Simulation summary

Task: estimate the PBEsol+DMFT result for tetragonal LaRu2Ge2 (space group I4/mmm).
Answer: linear specific heat coefficient γ 5.425 mJ/(mol K²)

Q: What does r2SCAN, quasi-harmonic to first order, at constant pressure, with the electrons' part, if any give for Li3Ag2F4 (space group P-3m1)?
A: The CP (r²SCAN, T = 300 K) is 207.9 J/(mol K).